the TaN(10−10) (tungsten carbide type)–Al(001) interface was studied in r2SCAN+rVV10, where its interfacial distance equals 1.90 Å.
Within r2SCAN+rVV10, the ZrO2-terminated cubic perovskite-structured BaZrO3(001)–Ta(110) interface is found to have an interfacial distance of 2.10 Å.
Within r2SCAN+rVV10, the SrO-terminated cubic perovskite-structured SrTiO3(001)–RuAl(110) interface is found to have an interfacial distance of 2.42 Å.
the orthorhombic perovskite-structured SrHfO3(001)–Pt(111) interface was studied in r2SCAN+rVV10, where its interfacial distance equals 1.99 Å.
Within r2SCAN+rVV10, the Si3N4(10−10) (β-silicon nitride type)–Cu(111) interface is found to have an interfacial distance of 1.88 Å.
Within r2SCAN+rVV10, the Al2O3(01−12) (corundum type)–Ir(111) interface is found to have an interfacial distance of 2.13 Å.
Within r2SCAN+rVV10, Pd(001) on NaTaO3(120) (orthorhombic perovskite structure) is found to have an interfacial distance of 1.50 Å.
the rock salt-structured LiCl(110)–Pb(001) interface was studied in r2SCAN+rVV10, where its interfacial distance equals 3.39 Å.
Within r2SCAN+rVV10, Ag(111) on PbO(001) (litharge structure) is found to have an interfacial distance of 2.86 Å.
the fluorite-structured SrF2(110)–Cr(110) interface was studied in r2SCAN+rVV10, where its interfacial distance equals 2.35 Å.
the Mg-terminated cubic perovskite-structured KMgF3(001)–Al3Sc(111) interface was studied in r2SCAN+rVV10, where its interfacial distance equals 2.39 Å.
the scheelite-structured BaWO4(001)–W(110) interface was studied in r2SCAN+rVV10, where its interfacial distance equals 1.43 Å.